DFT results

InSr2Si2 (space group Cmmm, orthorhombic) by DFT (r2SCAN) => electron occupation of the 5s subshell per indium atom 1.6, DOS-weighted average of E − EF over occupied In 5s states -4.99 eV, electron occupation of the 5p subshell per indium atom 2.4, DOS-weighted average of E − EF over occupied In 5p states -1.56 eV, electron occupation of the 3p subshell per silicon atom 3.3, DOS-weighted average of E − EF over occupied Si 3p states -2.79 eV
Mg2SbN (space group P6_3/mmc, hexagonal) by DFT (r2SCAN) => electron occupation of the 5s subshell per antimony atom 1.9, DOS-weighted average of E − EF over occupied Sb 5s states -8.99 eV, electron occupation of the 5p subshell per antimony atom 3.7, DOS-weighted average of E − EF over occupied Sb 5p states -2.77 eV, electron occupation of the 2p subshell per nitrogen atom 5.1, DOS-weighted average of E − EF over occupied N 2p states -2.29 eV
Pt5RhLa8 (space group I-4, tetragonal) by DFT (r2SCAN) => electron occupation of the 5d subshell per lanthanum atom 2.1, DOS-weighted average of E − EF over occupied La 5d states -2.52 eV, electron occupation of the 4f subshell per lanthanum atom 0.2, DOS-weighted average of E − EF over occupied La 4f states -2.43 eV, electron occupation of the 4d subshell per rhodium atom 8.4, DOS-weighted average of E − EF over occupied Rh 4d states -2.54 eV
TlPbVO5 (space group C2/c) by DFT (r2SCAN) => electron occupation of the 6p subshell per lead atom 0.8, occupied Pb 6p band center relative to the valence band maximum -2.77 eV, electron occupation of the 3d subshell per vanadium atom 2.9, occupied V 3d band center relative to the valence band maximum -2.97 eV, electron occupation of the 2p subshell per oxygen atom 4.8, occupied O 2p band center relative to the valence band maximum -2.04 eV
Yb2LiCl5 (space group C2/c, monoclinic) by DFT (r2SCAN) => electron occupation of the 5d subshell per ytterbium atom 0.9, occupied Yb 5d band center relative to the valence band maximum -6.52 eV, electron occupation of the 4f subshell per ytterbium atom 14, occupied Yb 4f band center relative to the valence band maximum -0.06 eV, electron occupation of the 3p subshell per chlorine atom 5.5, occupied Cl 3p band center relative to the valence band maximum -6.07 eV
LaPd2Sn2 (space group P21/m) by DFT (r2SCAN) => electron occupation of the 5d subshell per lanthanum atom 2.0, DOS-weighted average of E − EF over occupied La 5d states -2.17 eV, electron occupation of the 4f subshell per lanthanum atom 0.2, DOS-weighted average of E − EF over occupied La 4f states -1.69 eV, electron occupation of the 4d subshell per palladium atom 9.3, DOS-weighted average of E − EF over occupied Pd 4d states -3.37 eV
SnAs4Se7 (space group P-3m1, trigonal) by r2SCAN+rVV10 => electron occupation of the 5s subshell per tin atom 1.8, occupied Sn 5s band center relative to the valence band maximum -5.85 eV, electron occupation of the 5p subshell per tin atom 1.8, electron occupation of the 4s subshell per arsenic atom 1.9, occupied As 4s band center relative to the valence band maximum -10.54 eV, electron occupation of the 4p subshell per arsenic atom 2.7
IrTh2I2 (space group C2/m, monoclinic) by r2SCAN+rVV10 => electron occupation of the 5p subshell per iodine atom 5.2, DOS-weighted average of E − EF over occupied I 5p states -3.81 eV
AlNiCo3Ge3 (space group R3, rhombohedral) by DFT (r2SCAN) => electron occupation of the 3d subshell per cobalt atom 8.1, DOS-weighted average of E − EF over occupied Co 3d states -1.73 eV, electron occupation of the 3d subshell per nickel atom 8.9, DOS-weighted average of E − EF over occupied Ni 3d states -2.37 eV, electron occupation of the 3p subshell per aluminum atom 2.2, DOS-weighted average of E − EF over occupied Al 3p states -4.80 eV
Pt2La2Ca (space group P4/mbm, tetragonal) by DFT (r2SCAN) => electron occupation of the 5d subshell per lanthanum atom 2.2, DOS-weighted average of E − EF over occupied La 5d states -2.40 eV, electron occupation of the 4f subshell per lanthanum atom 0.2, DOS-weighted average of E − EF over occupied La 4f states -2.34 eV, electron occupation of the 5d subshell per platinum atom 9.1, DOS-weighted average of E − EF over occupied Pt 5d states -3.34 eV
Ru3LaBa4O12 (space group C2/m, monoclinic) by DFT (r2SCAN) => electron occupation of the 4d subshell per ruthenium atom 5.8, occupied Ru 4d band center relative to the valence band maximum -4.29 eV, electron occupation of the 2p subshell per oxygen atom 4.9, occupied O 2p band center relative to the valence band maximum -3.63 eV
ZnCr2(SeO3)4 (space group Pc) by r2SCAN+U => electron occupation of the 2p subshell per oxygen atom 4.9, occupied O 2p band center relative to the valence band maximum -3.63 eV
Pd8TaTi2 (space group C2/m, monoclinic) by DFT (r2SCAN) => electron occupation of the 3d subshell per titanium atom 2.7, DOS-weighted average of E − EF over occupied Ti 3d states -2.45 eV, electron occupation of the 5d subshell per tantalum atom 3.7, DOS-weighted average of E − EF over occupied Ta 5d states -3.06 eV, electron occupation of the 4d subshell per palladium atom 9.2, DOS-weighted average of E − EF over occupied Pd 4d states -3.44 eV
NbI5 (space group P2_1/c, monoclinic) by r2SCAN+rVV10 => electron occupation of the 4d subshell per niobium atom 3.9, electron occupation of the 5p subshell per iodine atom 5.1, occupied I 5p band center relative to the valence band maximum -2.07 eV
Y8InSn5 (space group I-4) by DFT (r2SCAN) => electron occupation of the 4d subshell per yttrium atom 1.9, DOS-weighted average of E − EF over occupied Y 4d states -1.61 eV, electron occupation of the 5s subshell per indium atom 1.2, DOS-weighted average of E − EF over occupied In 5s states -5.32 eV, electron occupation of the 5p subshell per indium atom 2.6, DOS-weighted average of E − EF over occupied In 5p states -1.11 eV
Sn2La6GeTe3 (space group C2/m, monoclinic) by r2SCAN+rVV10 => electron occupation of the 5p subshell per tin atom 3.0, DOS-weighted average of E − EF over occupied Sn 5p states -0.83 eV, electron occupation of the 4s subshell per germanium atom 1.4, DOS-weighted average of E − EF over occupied Ge 4s states -7.18 eV, electron occupation of the 4p subshell per germanium atom 3.1, DOS-weighted average of E − EF over occupied Ge 4p states -0.90 eV
NaCu(SO4)2 (space group C2/m) by DFT (r2SCAN) => electron occupation of the 3d subshell per copper atom 8.9, occupied Cu 3d band center relative to the valence band maximum -3.46 eV, electron occupation of the 3p subshell per sulfur atom 1.2, occupied S 3p band center relative to the valence band maximum -6.20 eV, electron occupation of the 2p subshell per oxygen atom 4.9, occupied O 2p band center relative to the valence band maximum -3.05 eV
MgPd14Ag (space group Amm2) by DFT (r2SCAN) => electron occupation of the 4d subshell per palladium atom 9.3, DOS-weighted average of E − EF over occupied Pd 4d states -2.48 eV, electron occupation of the 4d subshell per silver atom 9.8, DOS-weighted average of E − EF over occupied Ag 4d states -4.53 eV
ZnNaPO4 (space group P2_1/c, monoclinic) by DFT (r2SCAN) => electron occupation of the 3d subshell per zinc atom 9.9, occupied Zn 3d band center relative to the valence band maximum -3.78 eV, electron occupation of the 3p subshell per phosphorus atom 1.1, occupied P 3p band center relative to the valence band maximum -4.92 eV, electron occupation of the 2p subshell per oxygen atom 5.2, occupied O 2p band center relative to the valence band maximum -2.71 eV
HfTiBi4 (space group I422) by r2SCAN+rVV10 => electron occupation of the 5d subshell per hafnium atom 3.2, DOS-weighted average of E − EF over occupied Hf 5d states -2.35 eV, electron occupation of the 3d subshell per titanium atom 2.9, DOS-weighted average of E − EF over occupied Ti 3d states -1.52 eV, electron occupation of the 6s subshell per bismuth atom 1.8, DOS-weighted average of E − EF over occupied Bi 6s states -11.27 eV
La4RhPd (space group P4/mcc) by DFT (r2SCAN) => electron occupation of the 5d subshell per lanthanum atom 2.2, DOS-weighted average of E − EF over occupied La 5d states -1.49 eV, electron occupation of the 4f subshell per lanthanum atom 0.1, DOS-weighted average of E − EF over occupied La 4f states -1.64 eV, electron occupation of the 4d subshell per rhodium atom 8.3, DOS-weighted average of E − EF over occupied Rh 4d states -2.51 eV
Ga3In5Mg3 (space group P-62m, hexagonal) by DFT (r2SCAN) => electron occupation of the 5s subshell per indium atom 1.3, DOS-weighted average of E − EF over occupied In 5s states -5.12 eV, electron occupation of the 5p subshell per indium atom 2.2, DOS-weighted average of E − EF over occupied In 5p states -3.16 eV, electron occupation of the 4s subshell per gallium atom 1.3, DOS-weighted average of E − EF over occupied Ga 4s states -6.01 eV
Nb2CaBa3O9 (space group P-3m1, trigonal) by DFT (r2SCAN) => electron occupation of the 5p subshell per barium atom 5.9, occupied Ba 5p band center relative to the valence band maximum -10.70 eV, electron occupation of the 4d subshell per niobium atom 2.6, occupied Nb 4d band center relative to the valence band maximum -3.22 eV, electron occupation of the 2p subshell per oxygen atom 5.1, occupied O 2p band center relative to the valence band maximum -1.74 eV
Sr2YGaS5 (space group Cmc21) by DFT (r2SCAN) => electron occupation of the 4d subshell per yttrium atom 1.8, electron occupation of the 4s subshell per gallium atom 1.0, occupied Ga 4s band center relative to the valence band maximum -7.33 eV, electron occupation of the 4p subshell per gallium atom 1.7, electron occupation of the 3p subshell per sulfur atom 5.0, occupied S 3p band center relative to the valence band maximum -1.62 eV